Calculated properties

| Formula | Space group | Theory | Result |
|---|---|---|---|
| LuBiO3 | Pnma | hybrid DFT (HSE06) | computed band gap 4.0 eV |
| BaAg3Sn2 | C2/m | DFT (r2SCAN) | interband ε2 (0.5 eV) 49; interband ε2 (0.75 eV) 27; interband ε2 (1 eV) 19; interband ε2 (1.25 eV) 18; interband ε2 (1.5 eV) 17; interband ε2 (2 eV) 15 |